First-principles data

formula, space group, method, result
tetragonal Cu3NiPt4, #123, DFT (PBEsol), cell volume V 105.3 Å³; number of atoms in the cell 8; volume per atom 13.17 Å³
Li4RhAg3, R-3m, r2SCAN meta-GGA, "unit cell volume (hexagonal axes, 24 atoms) 341.2 Å³"